Computed values

## PtSr3O6 (R-3), temp. 300 K
r²SCAN results
lattice thermal conductivity within one 100 nm grain (a): 3.2 W/(m K)
lattice thermal conductivity within one 100 nm grain (b): 3.2 W/(m K)
lattice thermal conductivity within one 100 nm grain (c): 2.5 W/(m K)

## Al2Mg2Se4S (P-3m1), temp. 300 K
r2SCAN+rVV10 results
lattice thermal conductivity within one 100 nm grain (a): 5.5 W/(m K)
lattice thermal conductivity within one 100 nm grain (b): 5.5 W/(m K)
lattice thermal conductivity within one 100 nm grain (c): 0.52 W/(m K)